First-principles data

Compound; Space group; Theory; Remark; Magnetic moment per formula unit [μB]
NdOCl; P4/nmm; PBE; 4f moments left out; 0.00
Fe3CoB4; Imm2, #44; AM05; another spin order may be lower; 4.26
Co3BeSi4; Immm, #71; r2SCAN; -; 0.00
NaCu3O4; Pm-3n, #223; r2SCAN; the magnetic order is undecided; 0.00
ThCo2; P4332, #212; r2SCAN; -; 1.94
Pd7Se2; P21/c, #14; r2SCAN; -; 0.00
Fe2Ni; P-3m1, #164; rSCAN; -; 6.32
K5Ba3Bi4Hf4O24; P-43m, #215; r2SCAN; -; 0.00